Computed values

Within r²SCAN with spin–orbit coupling, NaBaLaH6 in P3 is found to have a r2SCAN band gap with spin-orbit coupling of 2.95 eV.
Within r²SCAN with spin–orbit coupling, Rb2MgCdBi2 in P-4m2 is found to have a r2SCAN band gap with spin-orbit coupling of 0.00 eV.
YZn3Sb3 in P63/mmc was studied in r²SCAN with spin–orbit coupling, where its r2SCAN band gap with spin-orbit coupling equals 0.00 eV.
Within r²SCAN with spin–orbit coupling, K2ScHCl6 in C2/m is found to have a r2SCAN band gap with spin-orbit coupling of 4.26 eV.
Within r²SCAN with spin–orbit coupling, RbCd2GaO4 in I-42m is found to have a r2SCAN band gap with spin-orbit coupling of 1.37 eV.
Zr2Ni2InSb in Pm was studied in r²SCAN with spin–orbit coupling, where its r2SCAN band gap with spin-orbit coupling equals 0.35 eV.
Within r²SCAN with spin–orbit coupling, Te in P63mc is found to have a r2SCAN band gap with spin-orbit coupling of 0.17 eV. Experiment gives Te (P3121) a band gap of 0.34 eV (300 K).
Within r²SCAN with spin–orbit coupling, CsRbTeF6 in P3 is found to have a r2SCAN band gap with spin-orbit coupling of 5.08 eV.
Within r²SCAN with spin–orbit coupling, K5AtO6 in C2/m is found to have a r2SCAN band gap with spin-orbit coupling of 1.54 eV.
KAcCr2O8 in P-3m1 was studied in r²SCAN with spin–orbit coupling, where its r2SCAN band gap with spin-orbit coupling equals 3.13 eV.
Rb2NaSrCl5 in Cmc21 was studied in r²SCAN with spin–orbit coupling, where its r2SCAN band gap with spin-orbit coupling equals 5.55 eV.
Within r²SCAN with spin–orbit coupling, terlinguaite (Hg2OCl) is found to have a r2SCAN band gap with spin-orbit coupling of 2.08 eV.